Computed values

With DFT (r2SCAN), we obtain for BiMg₃Y₄ (space group R-3m) a permittivity at 633 nm (ε1) of -5.7 and a permittivity at 633 nm (ε2) of 17.
Calculations on SnSr₂N₂ (space group Cmce) with DFT (r2SCAN) yield a permittivity at 633 nm (ε1) of 7.3 and a permittivity at 633 nm (ε2) of 1.8.
Calculations on Zn₁₁AuHf (space group C2/m) with DFT (r2SCAN) yield a permittivity at 633 nm (ε1) of -1.9 and a permittivity at 633 nm (ε2) of 28.
Calculations on Sr2PdAl3 (space group R-3m) with DFT (r2SCAN) yield a permittivity at 633 nm (ε1) of -9.6 and a permittivity at 633 nm (ε2) of 14.
With DFT (r2SCAN), we obtain for Ga₄Ni₆Ca (space group P-6m2) a permittivity at 633 nm (ε1) of -5.6 and a permittivity at 633 nm (ε2) of 18.
Calculations on Ga₂CuPd₆ (space group P4₂/mnm) with DFT (r2SCAN) yield a permittivity at 633 nm (ε1) of -8.0 and a permittivity at 633 nm (ε2) of 18.
With DFT (r2SCAN), we obtain for Y4Pd3Cu (space group Pmm2) a permittivity at 633 nm (ε1) of -3.2 and a permittivity at 633 nm (ε2) of 14.
Calculations on GaNi₈Sc₃ (space group R3m) with DFT (r2SCAN) yield a permittivity at 633 nm (ε1) of -8.3 and a permittivity at 633 nm (ε2) of 20.
Calculations on Pt₂IrBa₆ (space group R-3) with DFT (r2SCAN) yield a permittivity at 633 nm (ε1) of 0.22 and a permittivity at 633 nm (ε2) of 9.6.
Calculations on Pd8AsP2 (space group C2/m) with DFT (r2SCAN) yield a permittivity at 633 nm (ε1) of -3.4 and a permittivity at 633 nm (ε2) of 20.
With DFT (r2SCAN), we obtain for Zn₂AgMgSr (space group Imm2) a permittivity at 633 nm (ε1) of -17 and a permittivity at 633 nm (ε2) of 6.6.
Calculations on Nb₃AsSe₃ (space group P6₃/m) with DFT (r2SCAN) yield a permittivity at 633 nm (ε1) of 2.9 and a permittivity at 633 nm (ε2) of 12.
Calculations on Ti3PdN (space group Imma) with DFT (r2SCAN) yield a permittivity at 633 nm (ε1) of 2.9 and a permittivity at 633 nm (ε2) of 21.
With DFT (r2SCAN), we obtain for LaNiP (space group P63/mmc) a permittivity at 633 nm (ε1) of 9.3 and a permittivity at 633 nm (ε2) of 14.
With DFT (r2SCAN), we obtain for Ag₅CuY₆ (space group Immm) a permittivity at 633 nm (ε1) of -3.5 and a permittivity at 633 nm (ε2) of 6.1.
Calculations on Fe₃V₂Ge (space group P6₃/mmc) with DFT (r2SCAN) yield a permittivity at 633 nm (ε1) of 2.6 and a permittivity at 633 nm (ε2) of 23.